First-principles data

crystal & symmetry & case & theory & result \\
\hline
MnInTeO6 & Pc & - & r2SCAN+U & Curie-Weiss temperature θ$_{CW}$ 20 K \\
magnesium peroxide & Pa$\bar{3}$ & - & PET-OMAD-S (machine-learned potential) & VRH shear modulus G 84.25 GPa; isotropic Young's modulus in the Voigt–Reuss–Hill (VRH) scheme 208.2 GPa; elastic stiffness coefficient c$_{11}$ 241.4 GPa; elastic stiffness coefficient c$_{12}$ 76.36 GPa; elastic stiffness coefficient c$_{44}$ 85.42 GPa; Hill-averaged Poisson ratio 0.236 \\
C29H23OP & Cc & at 1 GPa & HSE06+D3(BJ) & lowest q = 0 optical phonon frequency ν$_{opt}$ (minus sign if imaginary) 33.83 cm-1 \\
YSe & F-43m & - & DFT-r2SCAN & formation energy -1.6 eV per atom \\